Simulation summary

crystal & space group & theory & ratio of absorption cross-section to particle volume for a small sphere suspended in water at wavelengths of 400 to 700 nm [μm²/μm³] & ratio of absorption cross-section to particle volume for a small sphere suspended in water at wavelengths of 700 to 1350 nm [μm²/μm³] \\
\hline
MgIrPdGa & #47 & r2SCAN meta-GGA & 21 & 5.7 \\
NbCoRu2 & #123 & r2SCAN meta-GGA & 7.5 & 3.3 \\
La2Al2I & P63/mmc & r2SCAN+rVV10 & 22 & 6.1 \\
TiV3N4 & #221 & r2SCAN meta-GGA & 21 & 3.7 \\
ScZrPd & #99 & r2SCAN meta-GGA & 23 & 4.7 \\
Pd2CuAg & #166 & r2SCAN meta-GGA & 20 & 5.0 \\
CaY2Ag3 & #123 & r2SCAN meta-GGA & 38 & 6.4 \\
Cu2AuGa & #119 & r2SCAN meta-GGA & 22 & 2.3 \\
ScMg2Au2Zn2 & #166 & r2SCAN meta-GGA & 22 & 4.8 \\
La2Pt4Sn3Bi & P-4m2 & r2SCAN meta-GGA & 21 & 6.4 \\
Ca3Pt2 & #164 & r2SCAN meta-GGA & 23 & 7.0 \\
SrRuZnP & #129 & r2SCAN meta-GGA & 25 & 6.3 \\
Ti3Ru4Si & #166 & r2SCAN meta-GGA & 5.9 & 0.95 \\
HfVMo & #74 & r2SCAN meta-GGA & 9.5 & 3.4 \\
Mg2Ir3PtSn4 & #115 & r2SCAN meta-GGA & 18 & 6.0 \\
CaPd2Al2 & I4/mmm & r2SCAN meta-GGA & 36 & 2.1 \\
YAgGa & #189 & r2SCAN meta-GGA & 18 & 7.5 \\
SrCa2Ir & Pnma & r2SCAN meta-GGA & 24 & 7.3 \\
Mg3Pd4Sn2 & #164 & r2SCAN meta-GGA & 27 & 4.0 \\
Ni4Rh5 & #139 & r2SCAN meta-GGA & 9.2 & 2.4 \\
NiIr2Ge4 & #12 & r2SCAN meta-GGA & 13 & 5.1 \\
Pd2Si & Pnma & r2SCAN meta-GGA & 15 & 5.4 \\
LaPtGe & #187 & r2SCAN meta-GGA & 20 & 5.8 \\
Ti4C3 & C2/m & r2SCAN meta-GGA & 14 & 5.8 \\